formula & symmetry & method & remark & total magnetic moment [μB/formula unit] \\
\hline
NiFeGe4 & Cmmm & vdW-DF2 & another spin order may be lower & 0.84 \\